{"formula": "La6Si2BiTe3", "sg": "C2/m", "xc": "r2SCAN+rVV10", "CIELAB lightness L*": 65, "CIE a*": -2, "b* coordinate in CIELAB colour space": -3, "C* value in CIELAB color space": 3}
{"formula": "CuZnP2O7", "sg": "P-1", "case": "at 600 K", "xc": "DFT (r2SCAN)", "cubic-to-harmonic force ratio in percent at classical thermal displacements": 19, "percent 4-phonon contribution to τ⁻¹ of heat-carrying phonons": 19, "wave-like tunneling share of κL in percent": 26}
{"formula": "BaGa4AmO8 (barium gallium americium oxide)", "sg": "Imm2", "xc": "DFT (r2SCAN)", "magnetic moment [μ_B/atom]": 0.0}
{"formula": "amorphous In48Zn26Zr26 oxide", "xc": "r2SCAN+rVV10", "remark": "a learned potential made the glass; this method failed its lab check; its conductivities tend to be low", "κAF(100 K) [W m-1 K-1]": 0.462, "κAF(150 K) [W m-1 K-1]": 0.617, "κAF(200 K) [W m-1 K-1]": 0.724, "κAF(250 K) [W m-1 K-1]": 0.797, "κAF(400 K) [W m-1 K-1]": 0.907, "κAF(500 K) [W m-1 K-1]": 0.939}
{"formula": "C6H26As2Mn3N8S6", "sg": "P-1", "xc": "r2SCAN+rVV10", "bulk modulus [GPa]": 22}
{"formula": "LiPdBe4", "sg": "F-43m", "xc": "DFT (r2SCAN)", "theoretical electronic band gap [eV]": 0.0}
{"formula": "AgAl2 intermetallic", "sg": "P-3m1", "xc": "DFT (r2SCAN)", "highest phonon energy ħω_max [meV]": 43}
{"formula": "CaTiTeO6", "sg": "P-31c", "case": "electrons", "xc": "HSE06+SOC", "Seebeck coefficient α for a doping density of 1e+18/cm³ at 600 K [uV/K]": -654, "Seebeck coefficient α for a doping density of 1e+19/cm³ at 600 K [uV/K]": -456, "Seebeck coefficient α for a doping density of 1e+20/cm³ at 600 K [uV/K]": -261, "Seebeck coefficient α for a doping density of 1e+21/cm³ at 600 K [uV/K]": -81}
{"formula": "Mo3Cr3B4 (molybdenum chromium boride)", "sg": "Amm2", "xc": "DFT (r2SCAN)", "normalized volume derivative of the magnetic moment, (V/M)(dM/dV)": 7.74, "inverse volume compressibility [GPa]": 262}
{"formula": "PtAl4Ga intermetallic", "sg": "P4/mmm", "xc": "HSE12s", "bulk modulus [GPa]": 103}
{"formula": "W2CoLa2Sr2O12", "sg": "R-3m", "xc": "DFT (r2SCAN)", "maximum site-projected spin moment [Bohr magnetons]": 2.666}
{"formula": "YbCN3H3", "sg": "P6_3/m", "xc": "hybrid DFT (HSE06)", "theoretical Eg (direct) [eV]": 1.71, "theoretical band gap including spin-orbit coupling [eV]": 1.03, "theoretical lowest direct bandgap including spin-orbit interaction [eV]": 1.09}
{"formula": "hexagonal BN", "case": "vacancy–boron defect pair (Va_N–B_N)", "xc": "DFT (r2SCAN)", "charge-state transition level (+/0) referenced to the VBM [eV]": 1.55}
{"formula": "Pt3Ga2Bi intermetallic", "sg": "Cmcm", "xc": "DFT (r2SCAN)", "ρλ along the worst axis [×10⁻¹⁶ Ω m²]": 17.1}
{"formula": "Ca2LaBiO6 (calcium lanthanum bismuth oxide)", "sg": "R-3", "xc": "DFT (PBEsol)", "theoretical electronic band gap [eV]": 2.3}
{"formula": "Sr3ZnGa", "sg": "Cmcm", "xc": "r2SCAN+rVV10", "magnetic moment [μ_B/atom]": 0.0}
{"formula": "perovskite RhCaO3", "xc": "DFT (r2SCAN)", "bulk modulus [GPa]": 185}
{"formula": "Sc3AlO6 (scandium aluminum oxide)", "sg": "Cmc2_1", "xc": "DFT (r2SCAN)", "Sc root mean square displacement (1D RMSD) at 298 K [Å]": 0.065, "Al root mean square displacement (1D RMSD) at 298 K [Å]": 0.064, "O root mean square displacement (1D RMSD) at 298 K [Å]": 0.074}
{"formula": "HfZrTa2Ge2 (hafnium zirconium tantalum germanide)", "sg": "I4mm", "case": "+1% uniaxial strain parallel to [110]", "xc": "r2SCAN+SOC", "N(E) within ~0.2 eV of EF [states/eV per atom]": 0.415, "strain energy [meV per atom]": 1.856, "uniaxial stress (tension positive) [GPa]": 3.140}
{"formula": "glassy SiC:H (29 at.% Si, 42 at.% C and 29 at.% H, ρ = 2.321 g/cm³)", "xc": "r2SCAN+rVV10", "remark": "a learned potential made the glass", "isotropic pressure [GPa]": -0.5}
{"formula": "BiTeBr/Sb2Te3 van der Waals heterostructure", "xc": "r2SCAN+rVV10", "remark": "unreliable, as it has next to no gap", "interlayer binding energy [meV/Å^2]": 11.41, "vdW gap width [Å]": 3.532}
{"formula": "PbCdO3 (lead cadmium oxide)", "sg": "R-3", "xc": "r2SCAN shifted to the HSE06 gap", "zero-frequency electronic refractive index": 2.34, "high-frequency dielectric constant": 5.46, "real refractive index (589 nm)": 2.64, "double refraction at long wavelengths": 0.074, "Δn at 589 nm": 0.155, "energy at which direct absorption first reaches 1 per micrometre [eV]": 1.73}
{"formula": "La2Au3Ga intermetallic", "sg": "Imm2", "xc": "DFT (r2SCAN)", "atomic volume [Å³/atom]": 25}
{"formula": "LaYPt2 intermetallic", "sg": "Amm2", "case": "biaxially strained by +1.6% in the (001) plane, cell otherwise fixed", "xc": "DFT (PBEsol)", "lowest zone-centre optic mode frequency (negative when imaginary) [cm^-1]": 63.31}